Q: What does HSE06 hybrid DFT give for Rb2MgMnF6 (space group P4/mmm)?
A: The narrowing of the HSE06 gap on aligning the spins is 0.90 eV and the HSE06 gap with parallel spins is 5.13 eV.

Task: estimate the HSE06 hybrid DFT result for Rb2TlFeF6 (space group Fm-3m).
Answer: narrowing of the HSE06 gap on aligning the spins 0.29 eV and HSE06 gap with parallel spins 3.34 eV